DFT results

rhombohedral Na$_{2}$CaSnCl$_{6}$ (#146) by DFT-LDA -> cell volume (hexagonal axes) 753.5 Å³, number of atoms in the cell 30
tetragonal MnF$_{3}$ (#88) by r2SCAN+U+rVV10 -> conventional cell volume (Z = 8) 555.2 Å³
monoclinic In$_{7}$P$_{6}$As (#8) by GFN1-xTB (tight binding) -> unit-cell volume 750.5 Å³, number of formula units Z 2
orthorhombic WIn$_{2}$BiO$_{8}$ (#65) by PET-MAD-S 1.6 (machine-learned potential) -> unit cell volume 311.6 Å³, number of formula units Z 2, volume per atom 12.98 Å³
monoclinic SnGeSi$_{8}$ (#8) by MACE-MPA-0 (machine-learned potential) -> unit cell volume (20 atoms) 442.2 Å³, volume per atom 22.11 Å³
hexagonal RbBC (#194) by DFT (PBEsol) -> cell volume V 74.82 Å³, number of formula units Z 2
orthorhombic TaWMo$_{4}$ (#65) by r2SCAN+SOC -> unit-cell volume 192.0 Å³, number of atoms in the cell 12, volume per atom 16.00 Å³
orthorhombic CaMg$_{5}$Pd$_{2}$ (#38) by DFT (PBEsol) -> unit cell volume 337.6 Å³, number of formula units Z 2
hexagonal LaRu$_{3}$B$_{2}$ (#191) by PET-OMat-S (machine-learned potential) -> volume of the unit cell (Z = 1) 82.19 Å³
orthorhombic CaPbHf$_{2}$O$_{6}$ (#44) by MS-B86bl -> volume of the conventional unit cell (20 atoms) 270.9 Å³
Ba4SbTe2I (Cmme) by PET-OMat-S (machine-learned potential) -> unit cell volume (Z = 4) 1447 Å³, volume per atom 45.22 Å³
hexagonal YAlO$_{3}$ (#194) by PBE0 -> volume of the conventional unit cell 117.0 Å³, number of formula units Z 2, volume per atom 11.70 Å³
monoclinic SrCu$_{2}$In$_{5}$ (#12) by r2SCAN meta-GGA -> volume of the unit cell (Z = 2) 367.2 Å³, volume per atom 22.95 Å³
Ag2SiSTe2 (Cmc21) by HSE06 hybrid DFT -> volume of the conventional unit cell 651.0 Å³, number of atoms in the cell 24
rhombohedral Cd$_{8}$S$_{6}$SeTe (#160) by Stillinger-Weber (force field) -> unit cell volume (hexagonal axes) 1257 Å³, number of formula units Z 3, volume per atom 26.20 Å³
tetragonal CdMoTeO$_{6}$ (#113) by DFT (PBE) -> volume of the conventional unit cell (Z = 2) 270.2 Å³
tetragonal Ti$_{2}$TaNi (#123) by r2SCAN meta-GGA -> conventional cell volume (4 atoms) 62.08 Å³
Hf5Cr (P4/mmm) by r2SCAN+rVV10 -> cell volume (Z = 1) 123.2 Å³
cubic Fr$_{2}$PdCl$_{6}$ (#225) by r2SCAN+rVV10 -> volume of the conventional unit cell (Z = 4) 1092 Å³
RbBe4As2P (C2/m) by PET-MAD-S 1.6 (machine-learned potential) -> cell volume (16 atoms) 274.2 Å³
hexagonal BiPd (#194) by DFT (PBEsol) -> unit cell volume 88.39 Å³, number of formula units Z 2, volume per atom 22.10 Å³
hcp Co (P63/mmc) by EAM (force field) -> cell volume V (2 atoms) 22.27 Å³
monoclinic SbAsTe$_{3}$ (#11) by SCAN+rVV10 -> unit-cell volume (Z = 2) 313.4 Å³
tetragonal Ba$_{2}$TiTaO$_{6}$ (#123) by DFT (PBE) -> cell volume 136.1 Å³, number of formula units Z 1
CoGa2 (Cmcm) by DFT (PBEsol) -> unit-cell volume (36 atoms) 480.5 Å³, volume per atom 13.35 Å³
orthorhombic HfTiSi$_{2}$ (#31) by DFT (PBEsol) -> unit cell volume 125.4 Å³, number of atoms in the cell 8
orthorhombic AgGaSe$_{2}$ by DFT (PBEsol) -> volume of the conventional unit cell 389.2 Å³, number of formula units Z 4
NaAgIn5 (P4/mmm) by DFT (PBEsol) -> volume of the unit cell (7 atoms) 169.5 Å³
orthorhombic Ag$_{4}$ZnCuAl$_{2}$ (#65) by r2SCAN meta-GGA -> cell volume (Z = 2) 246.5 Å³
CsCl-type PdIn by GAM -> unit cell volume (2 atoms) 36.90 Å³
Br2 I4 Tl2 U1 (C2/m) by r2SCAN+U -> cell volume 760.7 Å³, number of formula units Z 2, volume per atom 42.26 Å³
orthorhombic Nb$_{6}$MoCo$_{5}$ (#71) by r2SCAN meta-GGA -> unit-cell volume (Z = 2) 359.7 Å³